DFT results

Crystal; Space group; Case; Method; Remark; Result
CuCoO3; #148; -; r2SCAN+U; -; "electric field gradient V_zz at Cu 0.27 ×10²¹ V/m²; η of the EFG at Cu 0.00; magnitude of C_Q(Cu) 1.43 MHz; max. NQR freq. (Cu) 0.713 MHz; electric field gradient V_zz at Co -1.50 ×10²¹ V/m²; η of the EFG at Co 0.00"
Ge3PO4F3; #1; -; HSE06 hybrid DFT; -; computed bandgap energy 5.45 eV
CuC2NH2Br; P-1; -; r2SCAN+rVV10; -; "hole eff. mass (2° from a) 1.7 m_e; hole mass 12° off [111] 4.7 m_e; hole mass 8° off [01−1] 27 m_e"
CrMn2Co3; Cmmm; -; r2SCAN meta-GGA; -; DOS at the Fermi level 0.54 per eV per atom
Hf3FeAl3Si2; #189; -; r2SCAN meta-GGA; -; computed E_g (with SOC) 0.00 eV
Mg5Pd4Au; #123; -; r2SCAN meta-GGA; -; "mean Bader atomic volume of magnesium 5.6 Å3; mean Bader atomic volume of palladium 26.1 Å3; mean Bader atomic volume of gold 28.3 Å3"
ScPd2Si2; #36; -; r2SCAN meta-GGA; -; "width of the hyperbolic region 0.00 eV; mean ε2 over 800–2500 nm (interband only, no Drude term) 32"
rocksalt europium telluride; -; -; r2SCAN+rVV10; -; "averaged Eu self-IFC 70 N/m; averaged Te self-IFC 76 N/m"
CaY2Mg6; #191; -; r2SCAN meta-GGA; -; "interband part of Im ε(ω) at a photon energy of 3 eV 6.9; interband part of Im ε(ω) at a photon energy of 5 eV 4.0"
GdxBi1−xVO4 (x = 0.125); #141; disordered solid solution; r2SCAN meta-GGA; -; "mean nearest-neighbor Gd–O bond distance 2.41 Å; mean nearest-neighbor Bi–O bond distance 2.45 Å"
NbNi4Co; #216; -; PBEsol+DMFT; -; "largest lasting magnetic moment of any d shell in the paramagnetic regime 1.257 Bohr magnetons; largest instantaneous d-shell magnetic moment 1.756 Bohr magnetons; quasiparticle mass enhancement 3.165"
CaZn2Cl6; #12; -; r2SCAN+rVV10; -; "energy above the ground-state hull 44 meV/atom; cohesion energy 3.34 eV per atom; calculated density 2.71 g/cm3"
Sn4GeSe5; I4; holes; r2SCAN + SOC; The undoped crystal's own electrons and holes change the coefficient by 10 μV/K or more up to 10¹⁹ per cm³ at 600 K and up to 10²⁰ at 900 K, and the second set's often at heavier doping and lower temperature too. Those values hang on the gap, and on giving electrons and holes the same relaxation time. r2SCAN usually makes a gap too narrow. HSE06 gives these bands a gap of 0.34 eV; "Seebeck coefficient (1e+18 cm⁻³ doping, 900 K) 9 μV/K; Seebeck coefficient (1e+19 cm⁻³ doping, 900 K) 83 μV/K; Seebeck coefficient (1e+20 cm⁻³ doping, 900 K) 233 μV/K; Seebeck coefficient (1e+21 cm⁻³ doping, 900 K) 105 μV/K"
Pb2InGeS5; #36; -; r2SCAN meta-GGA; -; "electric field gradient V_zz at In -5.19 ×10²¹ V/m²; η of the EFG at In 0.99; magnitude of C_Q(In) 97.0 MHz; max. NQR freq. (In) 14.8 MHz; electric field gradient V_zz at Ge -7.01 ×10²¹ V/m²; η of the EFG at Ge 0.24"
Ti3B4; #71; -; r2SCAN meta-GGA; -; density of states within about 0.4 eV of the Fermi energy 0.365 states/eV per atom
Tl2VBr5Cl; #107; -; r2SCAN+U+rVV10; -; "electric field gradient V_zz at Cl 7.76 ×10²¹ V/m²; η of the EFG at Cl 0.00; magnitude of C_Q(Cl) 15.3 MHz; max. NQR freq. (Cl) 7.66 MHz"
Ti2V2Rh; #139; -; r2SCAN meta-GGA; -; "fractional change in magnetic moment per fractional change in volume 10.3; bulk modulus −V(∂P/∂V) 145 GPa"
Sr2ZnZrS5; Cmc21; -; r2SCAN meta-GGA; -; "energy above the ground-state hull 20 meV/atom; cohesion energy 4.74 eV per atom; calculated density 3.96 g/cm3"
KPb2I5; #140; -; r2SCAN+rVV10; -; "mean phonon frequency ⟨ω⟩ for K atoms 75 cm-1; mean phonon frequency ⟨ω⟩ for Pb atoms 49 cm-1; mean phonon frequency ⟨ω⟩ for I atoms 68 cm-1"
LaMgPd; #189; -; r2SCAN meta-GGA; -; "reflectance trough wavelength 400 nm; reflectance at the dip minimum 40 %"
Sr2AgAuP2; P-6m2; -; r2SCAN meta-GGA; -; "average net Bader charge per Sr atom 1.46 e; average net Bader charge per Ag atom -0.22 e; average net Bader charge per Au atom -0.62 e; average net Bader charge per P atom -1.04 e"
TlBiF4; #11; (10-1) surface plane; r2SCAN meta-GGA; -; surface energy per unit area 0.23 J/m2
non-crystalline GeO2; -; P at the Ge position, mean across sites; HSE06 hybrid DFT; "this method failed its lab check; a learned potential made the glass; the carrier often lies away from the defect"; "donor level (1+/0) above E_v 4.67 eV; donor level (1+/0) below E_c 0.55 eV; acceptor level (0/1-) above E_v 4.19 eV; acceptor level (0/1-) below E_c 1.04 eV; transition level (1+/1-) above E_v 4.43 eV; transition level (1+/1-) below E_c 0.79 eV"
ordered VReS1.5Te2.5; #156; using the Mo2Re2S3Te5 cell parameters; HSE06 hybrid DFT; -; computed bandgap energy 0.00 eV
Rb2TiI4Cl2; C2/m; -; r2SCAN+rVV10; -; splitting of the top two valence bands 0.00 eV
zirconium disulfide (ZrS2); #166; -; rev-vdW-DF2; -; lowest zone-center optical phonon frequency (negative if imaginary) 148.8 cm-1
Mg4Rh3Pt; #139; -; r2SCAN meta-GGA; metallic, and in good metals electrons carry most of the heat; "ratio of bulk to shear moduli (K/G) 1.95; longitudinal elastic wave velocity (v_l) 5.13 km/s; v_t 2.83 km/s; Debye velocity 3.16 km/s; Debye temperature T_D 382 K; minimum lattice thermal conductivity 0.99 W/m-K"
ordered In0.4Ga0.6P0.6As0.4; #160; under biaxial strain of +1.5% in the (11-20) plane, other dimensions fixed; TASK; -; computed bandgap energy 0.91 eV
TaRh2Au; #123; -; r2SCAN meta-GGA; -; ρ × λ (worst axis) 60.8 ×10⁻¹⁶ Ω m²
EuAgAs; P63/mmc; -; r2SCAN meta-GGA; -; "electric field gradient V_zz at Eu 0.46 ×10²¹ V/m²; η of the EFG at Eu 0.00; magnitude of C_Q(Eu) 10.1 MHz; max. NQR freq. (Eu) 3.03 MHz; electric field gradient V_zz at Ag 17.0 ×10²¹ V/m²; η of the EFG at Ag 0.00"
BaCuGe; #62; -; r2SCAN meta-GGA; -; "spectral reflectance R(λ) at 450 nm 35 %; spectral reflectance R(λ) at 550 nm 43 %; spectral reflectance R(λ) at 633 nm 50 %; spectral reflectance R(λ) at 650 nm 51 %"
ordered Hf0.5Ti0.5Zn2; #216; -; r2SCAN meta-GGA; -; "spectral reflectance R(λ) at 450 nm 49 %; spectral reflectance R(λ) at 550 nm 53 %; spectral reflectance R(λ) at 633 nm 57 %; spectral reflectance R(λ) at 650 nm 58 %"